WGe (P213) by DFT (r2SCAN) -> ΔEf 0.17 eV/atom
antifluorite sodium oxide by BLYP -> ΔEf -1.37 eV/atom [measured: formation enthalpy = -100.26 kcal/mol]
Sr3Mg2Cu2As4 (P-3m1) by DFT (r2SCAN) -> ΔEf -1.03 eV/atom
CsVSSe2 (P-1) by SOGGA (remark: doubtful: it includes the strain energy of another functional's geometry) -> ΔEf -0.89 eV/atom
LiCdPTe4 (I-4) by PET-OMat-S (machine-learned potential) -> ΔEf -0.24 eV/atom
Na4GaCl5 (C2/m) by DFT (r2SCAN) -> ΔEf -1.80 eV/atom
RbKSc2S4 (P-6m2) by DFT (r2SCAN) -> ΔEf -2.01 eV/atom
CaB9N (R-3m) by DFT (r2SCAN) -> ΔEf -0.55 eV/atom
Hf2ZnAl (Amm2) by DFT (r2SCAN) -> ΔEf -0.34 eV/atom
Ta2CuAl5 (P4/mmm) by PET-OMAD-S (machine-learned potential) -> ΔEf -0.22 eV/atom
Hg4SSe2Te (P-4m2) by PET-MAD-S 1.6 (machine-learned potential) -> ΔEf -0.23 eV/atom
MgPbSn4Se3S3 (P2/m) by AM05 (remark: doubtful: it includes the strain energy of another functional's geometry) -> ΔEf -0.52 eV/atom
Sc3PtIn3Ge2 (P-62m) by DFT (r2SCAN) -> ΔEf -0.69 eV/atom
spinel-type Fe2AlO4 by r²SCAN+U -> ΔEf -2.19 eV/atom
InLuO3 (Cmcm) by DFT-PBEsol -> ΔEf -2.58 eV/atom
K2Sn2S5 (C2/c) by r²SCANh -> ΔEf -0.92 eV/atom
CaEu2UO6 (P21/c) by DFT (r2SCAN) -> ΔEf -3.45 eV/atom
MgZr2Nb (C2/m) by DFT (r2SCAN) -> ΔEf 0.07 eV/atom
Ba5Sb2OS (P4/mmm) by WC (remark: doubtful: it includes the strain energy of another functional's geometry) -> ΔEf -1.61 eV/atom
HfTiSnS6 (P3m1) by r²SCAN+rVV10 -> ΔEf -1.33 eV/atom
La2YCuO5 (P-6m2) by DFT (r2SCAN) -> ΔEf -3.19 eV/atom
Ni2Rh7Ir2 (P-1) by DFT (r2SCAN) -> ΔEf 0.02 eV/atom
Ni2CuIn4 (R-3m) by AM05 -> ΔEf 0.04 eV/atom
ZrRu2O6 (P-31m) by DFT (r2SCAN) -> ΔEf -1.92 eV/atom
ZnHgSb (P63mc) by PBEsol+D3(BJ) (remark: doubtful: it includes the strain energy of another functional's geometry) -> ΔEf 0.18 eV/atom
Ti4AlGeC2 (P-6m2) by DFT-PBEsol -> ΔEf -0.84 eV/atom
InBi2Se4 (R-3m), sheet, 1 layer by PET-MAD-S 1.6 (machine-learned potential) (remark: doubtful: it includes the strain energy of another functional's geometry) -> ΔEf -0.45 eV/atom
BaTaNbO6 (Cm) by DFT-PBEsol -> ΔEf -2.96 eV/atom
La2YFeSn (P4/mmm) by DFT (r2SCAN) -> ΔEf -0.28 eV/atom
MgW0.25Mo0.75O4 (P2/c), random mixed crystal by DFT (r2SCAN) -> ΔEf -2.53 eV/atom
Mg2GaAl2 (P2/m) by PET-MAD-S 1.6 (machine-learned potential) -> ΔEf -0.01 eV/atom
CuFe5O8 (P2/c) by hybrid DFT (HSE06) -> ΔEf -1.58 eV/atom